{"formula": "monoclinic Tl2Cu3PdF12", "sg": "C2", "xc": "r²SCAN", "b-axis electron effective mass [m_0]": 3.5, "effective electron mass at 9° to the a* axis [m_0]": 4.3, "effective mass of electrons at an angle of 9° to the crystallographic c axis [m_0]": 26}
{"formula": "Cs2PaBr2Cl4", "sg": "C2/m", "xc": "r2SCAN+rVV10", "electron m* (∥ a) [m_0]": 5.0, "b-axis electron effective mass [m_0]": 12}